{"formula": "La2Rh4Zn3", "sg": "R-3m, rhombohedral", "xc": "DFT (r2SCAN)", "magnetic moment per formula unit [μB]": 0.00}